Simulation summary

Compound  Symmetry  Theory  net moment μ_net with unconstrained spin directions [μB per formula unit]
Ga2CoV  Pnma  r2SCAN, by a search for non-collinear orders  0.00
CoCuNaSe2  P3m1  r2SCAN, by a search for non-collinear orders  0.00
Mn3C2N  P-6m2  r2SCAN, by a search for non-collinear orders  0.00
PdFeKF6  I4/mmm  r2SCAN+U, by a search for non-collinear orders  0.00